DFT results

When tetragonal Hf4N4Zr (I4/m) is calculated with optB88-vdW, the cell volume V is 234.6 Å³ and the number of atoms in the cell is 18. When rhombohedral BaO3Po (R-3) is calculated with DFT-r2SCAN, the volume of the conventional unit cell (hexagonal axes) is 586.5 Å³ and the number of formula units Z is 6. We ran r²SCAN+rVV10 on trigonal AlGa3In2Sb6 (P3m1) and found that its unit-cell volume (Z = 1) is 367.8 Å³. We ran DFT-PBEsol on monoclinic Co7Fe2Ni3 (Cm) and found that its cell volume (24 atoms) is 252.7 Å³. We ran r²SCAN+D3(BJ)-ATM on In3Ga3Sb2As2P2 (Cm) and found that its volume of the conventional unit cell is 628.8 Å³ and its number of formula units Z is 2. We ran DFT-r2SCAN on tetragonal Na3VO4 (sodium orthovanadate) (I-42m) and found that its unit-cell volume is 235.5 Å³ and its number of atoms in the cell is 16. We ran DFT-PBEsol on tetragonal AgRh2Zn3 (P4/mmm) and found that its volume of the unit cell (Z = 1) is 82.59 Å³. When Cs2NaBiBr6 (Fm-3m) is calculated with DFT-PBEsol, the cell volume V (Z = 4) is 1470 Å³. When monoclinic BaGa4SrTe8 (C2) is calculated with DFT-PBEsol, the volume of the conventional unit cell is 912.1 Å³ and the number of formula units Z is 2. When tetragonal YNi2B2C (yttrium nickel borocarbide) (I4/mmm) is calculated with vdW-DF3-opt2, the unit cell volume is 128.8 Å³, the number of atoms in the cell is 12 and the volume per atom is 10.73 Å³. When cubic Br20Cs2MgPr6 (Fm-3m) is calculated with r²SCAN+rVV10, the unit cell volume is 3611 Å³, the number of formula units Z is 4 and the volume per atom is 31.13 Å³. We ran DFT-r2SCAN on orthorhombic Hg4Se4TeZn (Imm2) and found that its volume of the unit cell (20 atoms) is 585.5 Å³ and its volume per atom is 29.28 Å³.